Calculated properties

Within r2SCAN+rVV10 shifted to the HSE06 gap, CsTl<sub>2</sub>AcCl<sub>6</sub> (cesium thallium actinium chloride) (R3) is found to have a direct-transition absorption onset at α = 1 × 10⁴ cm⁻¹ of 5.32 eV, a calculated onset–gap separation (E<sub>onset</sub> − E<sub>gap</sub>) of 0.22 eV, a direct-transition absorption onset at α = 10 × 10⁴ cm⁻¹ of 5.39 eV, a direct-transition absorption coefficient α(589 nm) of 0.00 per μm and a theoretical maximum power conversion efficiency of a 0.5 μm thick solar cell from direct absorption of 0.0 %.
MgCN2 (R-3m) was studied in r2SCAN shifted to the HSE06 gap, where its direct-transition absorption onset at α = 1 × 10⁴ cm⁻¹ equals 6.28 eV, its calculated onset–gap separation (E<sub>onset</sub> − E<sub>gap</sub>) equals 1.20 eV, its direct-transition absorption onset at α = 10 × 10⁴ cm⁻¹ equals 6.69 eV, its direct-transition absorption coefficient α(589 nm) equals 0.00 per μm and its theoretical maximum power conversion efficiency of a 0.5 μm thick solar cell from direct absorption equals 0.0 %.
Ca2IBr3 (P-3m1) was studied in r2SCAN+rVV10 shifted to the HSE06 gap, where its direct-transition absorption onset at α = 1 × 10⁴ cm⁻¹ equals 5.58 eV, its calculated onset–gap separation (E<sub>onset</sub> − E<sub>gap</sub>) equals 0.30 eV, its direct-transition absorption onset at α = 10 × 10⁴ cm⁻¹ equals 5.89 eV, its direct-transition absorption coefficient α(589 nm) equals 0.00 per μm and its theoretical maximum power conversion efficiency of a 0.5 μm thick solar cell from direct absorption equals 0.0 %.
Within r2SCAN+rVV10 shifted to the HSE06 gap, In<sub>2</sub>HfI<sub>2</sub>Br<sub>4</sub> (C2/m) is found to have a direct-transition absorption onset at α = 1 × 10⁴ cm⁻¹ of 3.17 eV, a calculated onset–gap separation (E<sub>onset</sub> − E<sub>gap</sub>) of 0.24 eV, a direct-transition absorption onset at α = 10 × 10⁴ cm⁻¹ of 3.39 eV, a direct-transition absorption coefficient α(589 nm) of 0.00 per μm and a theoretical maximum power conversion efficiency of a 0.5 μm thick solar cell from direct absorption of 2.7 %.
Within r2SCAN shifted to the HSE06 gap, ZnSnF4 (C2/c) is found to have a direct-transition absorption onset at α = 1 × 10⁴ cm⁻¹ of 4.50 eV, a calculated onset–gap separation (E<sub>onset</sub> − E<sub>gap</sub>) of 0.17 eV, a direct-transition absorption onset at α = 10 × 10⁴ cm⁻¹ of 5.27 eV, a direct-transition absorption coefficient α(589 nm) of 0.00 per μm and a theoretical maximum power conversion efficiency of a 0.5 μm thick solar cell from direct absorption of 0.0 %.
SrSn(SO4)2 (P-3) was studied in r2SCAN shifted to the HSE06 gap, where its direct-transition absorption onset at α = 1 × 10⁴ cm⁻¹ equals 4.98 eV, its calculated onset–gap separation (E<sub>onset</sub> − E<sub>gap</sub>) equals 0.10 eV, its direct-transition absorption onset at α = 10 × 10⁴ cm⁻¹ equals 4.99 eV, its direct-transition absorption coefficient α(589 nm) equals 0.00 per μm and its theoretical maximum power conversion efficiency of a 0.5 μm thick solar cell from direct absorption equals 0.0 %.
Within r2SCAN shifted to the HSE06 gap, Sr2Al(CO3)F5 (P21/c) is found to have a direct-transition absorption onset at α = 1 × 10⁴ cm⁻¹ of 7.95 eV, a calculated onset–gap separation (E<sub>onset</sub> − E<sub>gap</sub>) of 0.37 eV, a direct-transition absorption onset at α = 10 × 10⁴ cm⁻¹ of 8.84 eV, a direct-transition absorption coefficient α(589 nm) of 0.00 per μm and a theoretical maximum power conversion efficiency of a 0.5 μm thick solar cell from direct absorption of 0.0 %.
Gd<sub>2</sub>GeO<sub>5</sub> (C2/c) was studied in r2SCAN shifted to the HSE06 gap, where its direct-transition absorption onset at α = 1 × 10⁴ cm⁻¹ equals 5.93 eV, its calculated onset–gap separation (E<sub>onset</sub> − E<sub>gap</sub>) equals 0.25 eV, its direct-transition absorption onset at α = 10 × 10⁴ cm⁻¹ equals 6.33 eV, its direct-transition absorption coefficient α(589 nm) equals 0.00 per μm and its theoretical maximum power conversion efficiency of a 0.5 μm thick solar cell from direct absorption equals 0.0 %.
Within r2SCAN+rVV10 shifted to the HSE06 gap, Li<sub>3</sub>CuAt<sub>4</sub> (I-42m) is found to have a direct-transition absorption onset at α = 1 × 10⁴ cm⁻¹ of 3.22 eV, a calculated onset–gap separation (E<sub>onset</sub> − E<sub>gap</sub>) of 0.03 eV, a direct-transition absorption onset at α = 10 × 10⁴ cm⁻¹ of 4.31 eV, a direct-transition absorption coefficient α(589 nm) of 0.00 per μm and a theoretical maximum power conversion efficiency of a 0.5 μm thick solar cell from direct absorption of 2.6 %.
Within r2SCAN shifted to the HSE06 gap, calcium titanate (CaTiO<sub>3</sub>) (Cmcm) is found to have a direct-transition absorption onset at α = 1 × 10⁴ cm⁻¹ of 3.94 eV, a calculated onset–gap separation (E<sub>onset</sub> − E<sub>gap</sub>) of 0.27 eV, a direct-transition absorption onset at α = 10 × 10⁴ cm⁻¹ of 4.18 eV, a direct-transition absorption coefficient α(589 nm) of 0.00 per μm and a theoretical maximum power conversion efficiency of a 0.5 μm thick solar cell from direct absorption of 0.1 %.
Within r2SCAN+rVV10 shifted to the HSE06 gap, CsTl2InCl6 (R-3) is found to have a direct-transition absorption onset at α = 1 × 10⁴ cm⁻¹ of 5.05 eV, a calculated onset–gap separation (E<sub>onset</sub> − E<sub>gap</sub>) of 0.28 eV, a direct-transition absorption onset at α = 10 × 10⁴ cm⁻¹ of 5.11 eV, a direct-transition absorption coefficient α(589 nm) of 0.00 per μm and a theoretical maximum power conversion efficiency of a 0.5 μm thick solar cell from direct absorption of 0.0 %.
Within r2SCAN+rVV10 shifted to the HSE06 gap, TlCaTmBr<sub>6</sub> (thallium calcium thulium bromide) (P-31c) (remark: 4f levels left out) is found to have a direct-transition absorption onset at α = 1 × 10⁴ cm⁻¹ of 4.94 eV, a calculated onset–gap separation (E<sub>onset</sub> − E<sub>gap</sub>) of 0.27 eV, a direct-transition absorption onset at α = 10 × 10⁴ cm⁻¹ of 5.16 eV, a direct-transition absorption coefficient α(589 nm) of 0.00 per μm and a theoretical maximum power conversion efficiency of a 0.5 μm thick solar cell from direct absorption of 0.0 %.
Na<sub>2</sub>PbP<sub>2</sub>O<sub>7</sub> (P-1) was studied in r2SCAN shifted to the HSE06 gap, where its direct-transition absorption onset at α = 1 × 10⁴ cm⁻¹ equals 5.79 eV, its calculated onset–gap separation (E<sub>onset</sub> − E<sub>gap</sub>) equals 0.18 eV, its direct-transition absorption onset at α = 10 × 10⁴ cm⁻¹ equals 6.06 eV, its direct-transition absorption coefficient α(589 nm) equals 0.00 per μm and its theoretical maximum power conversion efficiency of a 0.5 μm thick solar cell from direct absorption equals 0.0 %.
CaLa<sub>2</sub>SnO<sub>6</sub> (calcium lanthanum tin oxide) (R3) was studied in r2SCAN shifted to the HSE06 gap, where its direct-transition absorption onset at α = 1 × 10⁴ cm⁻¹ equals 5.83 eV, its calculated onset–gap separation (E<sub>onset</sub> − E<sub>gap</sub>) equals 0.29 eV, its direct-transition absorption onset at α = 10 × 10⁴ cm⁻¹ equals 6.11 eV, its direct-transition absorption coefficient α(589 nm) equals 0.00 per μm and its theoretical maximum power conversion efficiency of a 0.5 μm thick solar cell from direct absorption equals 0.0 %.
Within r2SCAN+rVV10 shifted to the HSE06 gap, Fr<sub>2</sub>RbAt<sub>3</sub> (P-3m1) is found to have a direct-transition absorption onset at α = 1 × 10⁴ cm⁻¹ of 3.83 eV, a calculated onset–gap separation (E<sub>onset</sub> − E<sub>gap</sub>) of 0.03 eV, a direct-transition absorption onset at α = 10 × 10⁴ cm⁻¹ of 4.72 eV, a direct-transition absorption coefficient α(589 nm) of 0.00 per μm and a theoretical maximum power conversion efficiency of a 0.5 μm thick solar cell from direct absorption of 0.2 %.
Within r2SCAN shifted to the HSE06 gap, Rb<sub>4</sub>Mg<sub>3</sub>H<sub>10</sub> (rubidium magnesium hydride) (Cmce) is found to have a direct-transition absorption onset at α = 1 × 10⁴ cm⁻¹ of 4.84 eV, a calculated onset–gap separation (E<sub>onset</sub> − E<sub>gap</sub>) of 0.38 eV, a direct-transition absorption onset at α = 10 × 10⁴ cm⁻¹ of 5.31 eV, a direct-transition absorption coefficient α(589 nm) of 0.00 per μm and a theoretical maximum power conversion efficiency of a 0.5 μm thick solar cell from direct absorption of 0.0 %.
Within r2SCAN+rVV10 shifted to the HSE06 gap, C6H6IN (P32) is found to have a direct-transition absorption onset at α = 1 × 10⁴ cm⁻¹ of 4.25 eV, a calculated onset–gap separation (E<sub>onset</sub> − E<sub>gap</sub>) of 0.22 eV, a direct-transition absorption onset at α = 10 × 10⁴ cm⁻¹ of 4.57 eV, a direct-transition absorption coefficient α(589 nm) of 0.00 per μm and a theoretical maximum power conversion efficiency of a 0.5 μm thick solar cell from direct absorption of 0.0 %.
C<sub>9</sub>H<sub>10</sub>NO<sub>9</sub>Sm (P-1) was studied in r2SCAN+rVV10 shifted to the HSE06 gap (remark: 4f levels left out), where its direct-transition absorption onset at α = 1 × 10⁴ cm⁻¹ equals 3.75 eV, its calculated onset–gap separation (E<sub>onset</sub> − E<sub>gap</sub>) equals 0.02 eV, its direct-transition absorption onset at α = 10 × 10⁴ cm⁻¹ equals 3.75 eV, its direct-transition absorption coefficient α(589 nm) equals 0.00 per μm and its theoretical maximum power conversion efficiency of a 0.5 μm thick solar cell from direct absorption equals 0.4 %.
Li<sub>4</sub>MnGeO<sub>6</sub> (C2) was studied in r2SCAN+U shifted to the HSE06 gap, where its direct-transition absorption onset at α = 1 × 10⁴ cm⁻¹ equals 4.51 eV, its calculated onset–gap separation (E<sub>onset</sub> − E<sub>gap</sub>) equals 0.18 eV, its direct-transition absorption onset at α = 10 × 10⁴ cm⁻¹ equals 4.59 eV, its direct-transition absorption coefficient α(589 nm) equals 0.00 per μm and its theoretical maximum power conversion efficiency of a 0.5 μm thick solar cell from direct absorption equals 0.0 %.
CsRbCdF4 (I4mm) was studied in r2SCAN shifted to the HSE06 gap, where its direct-transition absorption onset at α = 1 × 10⁴ cm⁻¹ equals 7.09 eV, its calculated onset–gap separation (E<sub>onset</sub> − E<sub>gap</sub>) equals 1.08 eV, its direct-transition absorption onset at α = 10 × 10⁴ cm⁻¹ equals 7.59 eV, its direct-transition absorption coefficient α(589 nm) equals 0.00 per μm and its theoretical maximum power conversion efficiency of a 0.5 μm thick solar cell from direct absorption equals 0.0 %.
Within r2SCAN shifted to the HSE06 gap, MnSe (P63mc) is found to have a direct-transition absorption onset at α = 1 × 10⁴ cm⁻¹ of 3.43 eV, a calculated onset–gap separation (E<sub>onset</sub> − E<sub>gap</sub>) of 0.15 eV, a direct-transition absorption onset at α = 10 × 10⁴ cm⁻¹ of 3.72 eV, a direct-transition absorption coefficient α(589 nm) of 0.00 per μm and a theoretical maximum power conversion efficiency of a 0.5 μm thick solar cell from direct absorption of 1.6 %.
Within r2SCAN shifted to the HSE06 gap, Ba<sub>4</sub>GdSbO<sub>8</sub> (Cmmm) is found to have a direct-transition absorption onset at α = 1 × 10⁴ cm⁻¹ of 5.29 eV, a calculated onset–gap separation (E<sub>onset</sub> − E<sub>gap</sub>) of 0.82 eV, a direct-transition absorption onset at α = 10 × 10⁴ cm⁻¹ of 6.13 eV, a direct-transition absorption coefficient α(589 nm) of 0.00 per μm and a theoretical maximum power conversion efficiency of a 0.5 μm thick solar cell from direct absorption of 0.0 %.
Within r2SCAN+rVV10 shifted to the HSE06 gap, C<sub>4</sub>H<sub>16</sub>B<sub>5</sub>NO<sub>11</sub> (P1) is found to have a direct-transition absorption onset at α = 1 × 10⁴ cm⁻¹ of 8.26 eV, a calculated onset–gap separation (E<sub>onset</sub> − E<sub>gap</sub>) of 1.00 eV, a direct-transition absorption onset at α = 10 × 10⁴ cm⁻¹ of 9.09 eV, a direct-transition absorption coefficient α(589 nm) of 0.00 per μm and a theoretical maximum power conversion efficiency of a 0.5 μm thick solar cell from direct absorption of 0.0 %.
strontium peroxide (SrO<sub>2</sub>) (C2/c) was studied in r2SCAN shifted to the HSE06 gap, where its direct-transition absorption onset at α = 1 × 10⁴ cm⁻¹ equals 5.36 eV, its calculated onset–gap separation (E<sub>onset</sub> − E<sub>gap</sub>) equals 0.18 eV, its direct-transition absorption onset at α = 10 × 10⁴ cm⁻¹ equals 5.64 eV, its direct-transition absorption coefficient α(589 nm) equals 0.00 per μm and its theoretical maximum power conversion efficiency of a 0.5 μm thick solar cell from direct absorption equals 0.0 %.
Within r2SCAN shifted to the HSE06 gap, KYMo<sub>2</sub>O<sub>8</sub> (potassium yttrium molybdenum oxide) (Pbcn) is found to have a direct-transition absorption onset at α = 1 × 10⁴ cm⁻¹ of 5.26 eV, a calculated onset–gap separation (E<sub>onset</sub> − E<sub>gap</sub>) of 0.24 eV, a direct-transition absorption onset at α = 10 × 10⁴ cm⁻¹ of 5.49 eV, a direct-transition absorption coefficient α(589 nm) of 0.00 per μm and a theoretical maximum power conversion efficiency of a 0.5 μm thick solar cell from direct absorption of 0.0 %.
Within r2SCAN shifted to the HSE06 gap, K4PbO4 (P-1) is found to have a direct-transition absorption onset at α = 1 × 10⁴ cm⁻¹ of 3.26 eV, a calculated onset–gap separation (E<sub>onset</sub> − E<sub>gap</sub>) of 0.03 eV, a direct-transition absorption onset at α = 10 × 10⁴ cm⁻¹ of 3.60 eV, a direct-transition absorption coefficient α(589 nm) of 0.00 per μm and a theoretical maximum power conversion efficiency of a 0.5 μm thick solar cell from direct absorption of 2.5 %.
C<sub>17</sub>H<sub>14</sub>FeO<sub>3</sub> (P-1) was studied in r2SCAN+rVV10 shifted to the HSE06 gap, where its direct-transition absorption onset at α = 1 × 10⁴ cm⁻¹ equals 3.30 eV, its calculated onset–gap separation (E<sub>onset</sub> − E<sub>gap</sub>) equals 0.05 eV, its direct-transition absorption onset at α = 10 × 10⁴ cm⁻¹ equals 3.36 eV, its direct-transition absorption coefficient α(589 nm) equals 0.00 per μm and its theoretical maximum power conversion efficiency of a 0.5 μm thick solar cell from direct absorption equals 2.0 %.
Within r2SCAN shifted to the HSE06 gap, HfF4 (C2/c) is found to have a direct-transition absorption onset at α = 1 × 10⁴ cm⁻¹ of 8.41 eV, a calculated onset–gap separation (E<sub>onset</sub> − E<sub>gap</sub>) of 0.62 eV, a direct-transition absorption onset at α = 10 × 10⁴ cm⁻¹ of 9.10 eV, a direct-transition absorption coefficient α(589 nm) of 0.00 per μm and a theoretical maximum power conversion efficiency of a 0.5 μm thick solar cell from direct absorption of 0.0 %.
Within r2SCAN shifted to the HSE06 gap, zirconia (ZrO<sub>2</sub>) (P4/nbm) is found to have a direct-transition absorption onset at α = 1 × 10⁴ cm⁻¹ of 5.78 eV, a calculated onset–gap separation (E<sub>onset</sub> − E<sub>gap</sub>) of 0.09 eV, a direct-transition absorption onset at α = 10 × 10⁴ cm⁻¹ of 5.92 eV, a direct-transition absorption coefficient α(589 nm) of 0.00 per μm and a theoretical maximum power conversion efficiency of a 0.5 μm thick solar cell from direct absorption of 0.0 %.
Within r2SCAN shifted to the HSE06 gap, ordered Hf<sub>0.25</sub>Zr<sub>0.75</sub>O<sub>2</sub> (I-42m) is found to have a direct-transition absorption onset at α = 1 × 10⁴ cm⁻¹ of 5.91 eV, a calculated onset–gap separation (E<sub>onset</sub> − E<sub>gap</sub>) of 0.08 eV, a direct-transition absorption onset at α = 10 × 10⁴ cm⁻¹ of 6.13 eV, a direct-transition absorption coefficient α(589 nm) of 0.00 per μm and a theoretical maximum power conversion efficiency of a 0.5 μm thick solar cell from direct absorption of 0.0 %.
Within r2SCAN+rVV10 shifted to the HSE06 gap, C8H8F4I2N2 (P21/c) is found to have a direct-transition absorption onset at α = 1 × 10⁴ cm⁻¹ of 4.90 eV, a calculated onset–gap separation (E<sub>onset</sub> − E<sub>gap</sub>) of 0.02 eV, a direct-transition absorption onset at α = 10 × 10⁴ cm⁻¹ of 6.28 eV, a direct-transition absorption coefficient α(589 nm) of 0.00 per μm and a theoretical maximum power conversion efficiency of a 0.5 μm thick solar cell from direct absorption of 0.0 %.
Within r2SCAN+rVV10 shifted to the HSE06 gap, C3H8N2O6Zn (P212121) is found to have a direct-transition absorption onset at α = 1 × 10⁴ cm⁻¹ of 6.63 eV, a calculated onset–gap separation (E<sub>onset</sub> − E<sub>gap</sub>) of 0.31 eV, a direct-transition absorption onset at α = 10 × 10⁴ cm⁻¹ of 7.65 eV, a direct-transition absorption coefficient α(589 nm) of 0.00 per μm and a theoretical maximum power conversion efficiency of a 0.5 μm thick solar cell from direct absorption of 0.0 %.